GGA-PBEsol run on TiRuO₄ in P2₁/c finished: unit cell volume = 113.9 Å³, number of atoms in the cell = 12, volume per atom = 9.495 Å³
r²SCAN run on NbMn₂Pt in P4/mmm finished: unit cell volume = 59.96 Å³, number of atoms in the cell = 4
GGA-PBEsol run on Mg₂ZnHgTe₄ in Aem2 finished: unit cell volume = 1031 Å³, number of formula units Z = 4
MACE-MPA-0 (machine-learned potential) run on NaScMn4As4 in C2/m finished: unit cell volume (Z = 2) = 330.0 Å³, volume per atom = 16.50 Å³
GGA-PBE run on CoGa₃ in P4₂/mnm finished: unit cell volume = 255.3 Å³, number of formula units Z = 4
GGA-PBEsol run on VTe (vanadium monotelluride) in Cmcm finished: unit cell volume = 165.4 Å³, number of atoms in the cell = 8
MACE-MPA-0 (machine-learned potential) run on Mg₃Cd₂HgSe₆ in P3m1 finished: unit cell volume (12 atoms) = 346.0 Å³, volume per atom = 28.83 Å³
MACE-MPA-0 (machine-learned potential) run on Cu3S2Se in P-6m2 finished: unit cell volume = 219.3 Å³, number of formula units Z = 2, volume per atom = 18.27 Å³
OFR2 run on HfAgInSn in Pmmm finished: unit cell volume (4 atoms) = 80.93 Å³, volume per atom = 20.23 Å³
r2SCAN+rVV10 run on RaSe₃ in P-42₁m finished: unit cell volume = 239.1 Å³, number of atoms in the cell = 8
r²SCAN run on HfSn₃ in C222 finished: unit cell volume = 3396 Å³, number of formula units Z = 36
PET-OMat-S (machine-learned potential) run on TiNbNi2Zn2 in P-3m1 finished: unit cell volume = 82.74 Å³, number of atoms in the cell = 6
r²SCAN run on KPd2P2 in C2/m finished: unit cell volume = 224.7 Å³, number of atoms in the cell = 10, volume per atom = 22.47 Å³
r2SCAN+D4 run on Ge₂TeS in Pmc2₁ finished: unit cell volume = 201.4 Å³, number of formula units Z = 2, volume per atom = 25.18 Å³
GGA-PBEsol run on B₄P₃N in P-43m finished: unit cell volume (Z = 1) = 80.22 Å³
r²SCAN run on LiO₂ (lithium superoxide) in P4/mbm finished: unit cell volume = 49.02 Å³, number of atoms in the cell = 6, volume per atom = 8.170 Å³
PET-OMat-S+D3(BJ) (machine-learned potential) run on Nd₂O₃ (neodymium oxide) in C2/m finished: unit cell volume (Z = 2) = 153.4 Å³
MACE-MPA-0 (machine-learned potential) run on TaMoWAl in I4/mmm finished: unit cell volume = 259.3 Å³, number of formula units Z = 4
r²SCAN run on InO (indium monoxide) in I4/mmm finished: unit cell volume (8 atoms) = 146.4 Å³
r2SCAN+U run on Zn₂Ti₂O₅ in C2/m finished: unit cell volume = 428.8 Å³, number of formula units Z = 4
PET-OMat-S (machine-learned potential) run on CdPb₂S₃ in Immm finished: unit cell volume (Z = 2) = 300.1 Å³
r2SCAN+rVV10 run on Rb₂ReOCl₅ in I4mm finished: unit cell volume (18 atoms) = 463.9 Å³
GGA-PBE run on Ba2RuVO6 in P4/mmm finished: unit cell volume (Z = 1) = 128.7 Å³
HSE06 run on TaW3 in P4/mmm finished: unit cell volume = 64.97 Å³, number of formula units Z = 1
rigid-ion Morse (force field) run on BaAl2SnO6 in R32 finished: unit cell volume (hexagonal axes, 30 atoms) = 331.8 Å³
GGA-PBEsol run on Cd₃BeS₂Te₂ in R3m finished: unit cell volume (hexagonal axes) = 627.6 Å³, number of formula units Z = 3
HSE06+D3 run on Ga₂TeSe in P-6m2 finished: unit cell volume (8 atoms) = 222.4 Å³
PET-MAD-S 1.6 (machine-learned potential) run on TaWMo₂As₄ in Pmm2 finished: unit cell volume = 131.7 Å³, number of formula units Z = 1
WC run on BaLa₂Au in P4mm finished: unit cell volume = 134.1 Å³, number of formula units Z = 1
r²SCAN run on Sc3ZrAs4 in Cmmm finished: unit cell volume (Z = 2) = 326.2 Å³, volume per atom = 20.39 Å³
PET-OMat-S (machine-learned potential) run on rock-salt strontium selenide finished: unit cell volume = 250.6 Å³, number of atoms in the cell = 8
GGA-PBEsol run on Au3Cu in Pm-3m finished: unit cell volume (Z = 1) = 63.82 Å³